DFT results

[PBEsol+SOC] Nb2CoNi3Si4 (C222) (remark: another spin order may be lower): magnetic moment = 0.83 μB per formula unit